DFT results

MoSi6VW [Fmm2, orthorhombic]
functional: GGA-PBEsol
unit cell volume: 470.3 Å³
number of atoms in the cell: 36
volume per atom: 13.06 Å³

ErScO2 [R-3m]
functional: SevenNet-l3i5 (machine-learned potential)
unit cell volume (hexagonal axes, Z = 3): 200.4 Å³

CuF2K [I-42d, tetragonal]
functional: rev-vdW-DF2
unit cell volume (Z = 4): 252.9 Å³

ZrPtS3Te [P3m1]
functional: r2SCAN+rVV10
unit cell volume: 136.4 Å³
number of atoms in the cell: 6

MnP-type chromium phosphide [Pnma, orthorhombic]
functional: MACE-MPA-0 (machine-learned potential)
unit cell volume (Z = 4): 97.78 Å³

BiTeS [P21/c]
functional: r2SCAN+rVV10
unit cell volume: 359.8 Å³
number of atoms in the cell: 12

γ-molybdenum monocarbide [P-6m2, hexagonal]
functional: r²SCAN
unit cell volume: 20.67 Å³
number of atoms in the cell: 2

stishovite (SiO2) [P42/mnm]
functional: BKS (force field)
unit cell volume: 45.75 Å³
number of formula units Z: 2

lead hafnate [P4mm, tetragonal]
functional: PET-OMAD-S (machine-learned potential)
unit cell volume (5 atoms): 70.20 Å³

scandium monoselenide [P-6m2, hexagonal]
functional: r²SCAN
unit cell volume (Z = 1): 41.46 Å³

PZT 50/50 [Imm2, orthorhombic]
functional: PBEsol+U
unit cell volume: 267.3 Å³
number of atoms in the cell: 20

Rh2Sc3 [P-3m1, trigonal]
functional: PET-OMat-S (machine-learned potential)
unit cell volume (Z = 1): 99.14 Å³